First-principles data

DFT (PBEsol) predicts that CaReF6 (space group R-3) (-2% equibiaxial strain in (11-20)) has a largest spin moment on one atom of 1.701 μB, an energy relative to the unstrained cell of 1.363 meV/atom and a mean in-plane stress, positive in tension of -0.603 GPa.

r2SCAN meta-GGA predicts that ScFe4Al(110) surface (space group F-43m) (top layer a half layer of Fe, then ScFe2Al) has a moment within spheres of topmost atoms (Fe) of 2.83 μB and a moment within spheres of topmost atoms (Sc) of 0.46 μB.

r2SCAN meta-GGA predicts that Ca2Pd3As (space group R-3m) has a states at the Fermi level of 0.40 per eV per atom.

SevenNet-0 (machine-learned potential) gives Ru4NiPt3P4 (space group P-43m) (remark: without LO-TO splitting) a highest zone-center phonon frequency of 353 cm⁻¹.

r2SCAN meta-GGA gives Hf5Cd (space group P4/mmm) ([100] axis strained uniaxially by +1%) a density of states within about 0.2 eV of the Fermi level of 1.092 states/eV per atom, an energy relative to the unstrained cell of 0.798 meV/atom and a uniaxial stress, positive in tension of 1.072 GPa.

r2SCAN meta-GGA predicts that Cr4TcMn5H10 (space group P4/mmm) has a bulk modulus of 154 GPa.

r2SCAN with spin–orbit coupling predicts that KAgS (space group Pnma) has a valence spin splitting of 0.00 meV, a valence spin splitting coefficient α of 0.00 eV Å, a conduction spin splitting of 0.00 meV and a conduction spin splitting coefficient α of 0.00 eV Å.

HSE06 hybrid DFT gives Y3LuAl4 (space group Im-3m) a volume of 22.9 Å³ per atom.

r2SCAN meta-GGA predicts that Lu2MoO6 (space group C2/c) has an energy above hull of 0.0 meV/atom, a cohesive energy of 6.65 eV/atom and a density of 8.21 g/cm³.

r2SCAN+rVV10 predicts that C2/m CuAl(10-1) on I4/mmm TiH2(101) has a work of separation of 1.89 J/m², a shortest distance across of 1.66 Å and a contact potential of 0.32 eV.

r2SCAN meta-GGA gives Li3Mg4Cu (space group P4/mmm) a states at the Fermi level of 0.36 per eV per atom.

r2SCAN meta-GGA gives La2Au2Zn3 (space group C2/m) a width of hyperbolic range of 0.00 eV and a mean interband ε2 from 800 to 2500 nm of 49.